formula; symmetry; functional; result; experiment
cesium lithium aluminum chloride Cs2Li2Al3Cl13; P1, #1; r2SCAN+rVV10; "crystallographic density Dx 2.52 g/cm^3; cohesive energy of the solid 3.70 eV/atom"; -
Na4AlGe; P4/nmm; PBEsol; "crystallographic density Dx 1.84 g/cm^3; DOS at EF 0.32 per eV per atom"; -
pyrochlore Ta2Hg2O7; -; r2SCAN; "crystallographic density Dx 10.09 g/cm^3; energy relative to the most stable decomposition products -23 meV per atom; cohesive energy of the solid 5.49 eV/atom"; -
sodium tungsten oxide NaW2O6; P4/m, #83; r2SCAN+U; "crystallographic density Dx 7.04 g/cm^3; energy relative to the most stable decomposition products 16 meV per atom; DOS at EF 0.11 per eV per atom"; -
calcium lead chloride Ca2PbCl6; Pnnm, #58; PBEsol; crystallographic density Dx 3.21 g/cm^3; -
P-AuBr; -; r2SCAN+rVV10; "crystallographic density Dx 8.45 g/cm^3; cohesive energy of the solid 2.75 eV/atom"; AuBr (phase not stated): density = 7.9 g/cm³, cohesive energy = 122.3 kcal/mol (298 K)
PaGe2Si; P4/mmm, #123; r2SCAN; "crystallographic density Dx 9.01 g/cm^3; energy relative to the most stable decomposition products 35 meV per atom; cohesive energy of the solid 5.07 eV/atom; DOS at EF 0.59 per eV per atom"; -
Gd-Pd-Pb compound GdPd2Pb; Fm-3m, #225; r2SCAN; "crystallographic density Dx 11.77 g/cm^3; energy relative to the most stable decomposition products 26 meV per atom; cohesive energy of the solid 4.46 eV/atom; DOS at EF 0.52 per eV per atom"; -
BaLiBr2Cl; Cmcm, #63; r2SCAN; "crystallographic density Dx 4.03 g/cm^3; energy relative to the most stable decomposition products 48 meV per atom; cohesive energy of the solid 3.83 eV/atom"; -
Sr2InN; Cmcm; r2SCAN+rVV10; "crystallographic density Dx 4.92 g/cm^3; energy relative to the most stable decomposition products 20 meV per atom; cohesive energy of the solid 3.52 eV/atom; DOS at EF 0.37 per eV per atom"; -
Cs3FeO5; I4/mcm; r2SCAN+U; "crystallographic density Dx 4.46 g/cm^3; energy relative to the most stable decomposition products 109 meV per atom"; -
radium thorium bromide RaThBr6; Cmme, #67; r2SCAN+rVV10; "crystallographic density Dx 5.70 g/cm^3; energy relative to the most stable decomposition products 35 meV per atom; cohesive energy of the solid 4.26 eV/atom"; -
rubidium vanadium molybdenum fluoride Rb2VMoF6; Fm-3m, #225; PBE; "crystallographic density Dx 4.54 g/cm^3; energy relative to the most stable decomposition products 430 meV per atom; cohesive energy of the solid 4.24 eV/atom; DOS at EF 0.05 per eV per atom"; -
Fe3Sr2O4Cl2; I4/mmm, #139; r2SCAN; "crystallographic density Dx 4.27 g/cm^3; cohesive energy of the solid 4.83 eV/atom; DOS at EF 0.22 per eV per atom"; -
protactinium oxide Pa2O; I4_1/amd, #141; r2SCAN; "crystallographic density Dx 14.35 g/cm^3; energy relative to the most stable decomposition products 214 meV per atom; cohesive energy of the solid 6.90 eV/atom; DOS at EF 1.36 per eV per atom"; -
chromium vanadium oxide CrVO5; P4/n, #85; r2SCAN+U; crystallographic density Dx 3.56 g/cm^3; -